First-principles data

- BaAg2SiTe2Se2 (C2, no. 5), electrons: HSE06+SOC (PF/τ)_max (300 K, abs(S) ≥ 100 μV/K) 2.6 ×10¹⁰ W/(m K² s), (PF/τ)_max (600 K, abs(S) ≥ 100 μV/K) 7.2 ×10¹⁰ W/(m K² s), (PF/τ)_max (900 K, abs(S) ≥ 100 μV/K) 19 ×10¹⁰ W/(m K² s)
- Sr2CaSe3 (P-3m1, no. 164), holes: HSE06+SOC largest ratio of power factor to scattering time at 300 K 5.9 ×10¹⁰ W/(m K² s), largest ratio of power factor to scattering time at 600 K 14 ×10¹⁰ W/(m K² s)